When monoclinic TbO2H is calculated with r²SCAN, the wavenumber of the most intense infrared band is 344 1/cm, the intensity of the strongest infrared line is 591 km/mol, the total infrared absorption intensity is 2338 km/mol and the highest LO frequency of the IR-active modes is 3812 1/cm.
When CuAg2P4O12 (space group C2/c, No. 15) is calculated with r²SCAN and HSE06, the wavenumber of the most intense infrared band is 891 1/cm, the intensity of the strongest infrared line is 2731 km/mol, the total infrared absorption intensity is 13597 km/mol and the highest LO frequency of the IR-active modes is 1310 1/cm.
We ran r²SCAN and HSE06 on Sr2CuCrO3S (space group P4/nmm) and found that its wavenumber of the most intense infrared band is 530 1/cm, its intensity of the strongest infrared line is 1642 km/mol, its total infrared absorption intensity is 5576 km/mol and its highest LO frequency of the IR-active modes is 704 1/cm.
We ran r²SCAN+rVV10 and r²SCAN on Bi2Te2Se (space group P2_1/m, No. 11) and found that its wavenumber of the most intense infrared band is 58 1/cm, its intensity of the strongest infrared line is 970 km/mol, its total infrared absorption intensity is 2652 km/mol and its highest LO frequency of the IR-active modes is 167 1/cm.